Calculated properties

| crystal | space group | theory | result |
|---|---|---|---|
| monoclinic BiSb3Se6 | P2_1/m | HSE06 | unit-cell volume 592.3 Å³; number of atoms in the cell 20 |
| rhombohedral In2AlN3 | R3 | PBEsol | unit-cell volume (hexagonal axes) 491.7 Å³; number of formula units Z 6; volume per atom 13.66 Å³ |
| cubic HfBi | P2_13 | mBEEF | unit-cell volume 184.6 Å³; number of atoms in the cell 8; volume per atom 23.07 Å³ |
| hexagonal RbPbCl3 | P6_3 | r2SCAN+rVV10 | unit-cell volume 368.5 Å³; number of formula units Z 2 |
| monoclinic Ba4O3F2 | C2/m | r2SCAN | unit-cell volume 421.9 Å³; number of atoms in the cell 18 |
| In2GaAs3 | Cm | PET-MAD-S 1.6+D3(BJ) (machine-learned potential) | unit-cell volume 312.6 Å³; number of atoms in the cell 12 |
| Heusler Rh2CuSn | Fm-3m | PBEsol | unit-cell volume 230.1 Å³; number of atoms in the cell 16; volume per atom 14.38 Å³ |
| monoclinic Lu4S5O | C2 | r2SCAN | unit-cell volume (20 atoms) 433.0 Å³ |
| tetragonal IrCoAl2 | P4/mmm | PBEsol | unit-cell volume (4 atoms) 49.45 Å³ |
| CuMoO4 | Cmcm | HSE06 | unit-cell volume 314.8 Å³; number of atoms in the cell 24; volume per atom 13.12 Å³ |
| tetragonal Ta3NbMo2 | P4/mmm | PET-OMAD-S (machine-learned potential) | unit-cell volume 100.5 Å³; number of formula units Z 1 |
| orthorhombic RbAsSeS5 | Pmn2_1 | r2SCAN+rVV10 | unit-cell volume 452.3 Å³; number of formula units Z 2 |
| tetragonal CaOs2As2 | I4/mmm | PBEsol | unit-cell volume (10 atoms) 179.4 Å³ |
| rhombohedral K4ZnSb2 | R-3m | r2SCAN | unit-cell volume (hexagonal axes, Z = 3) 899.0 Å³ |
| tetragonal Ca5Pt2Bi | I4/mcm | r2SCAN | unit-cell volume 901.1 Å³; number of atoms in the cell 32; volume per atom 28.16 Å³ |
| orthorhombic Ca2RhO4 | Pbam | r2SCAN | unit-cell volume (Z = 2) 171.6 Å³ |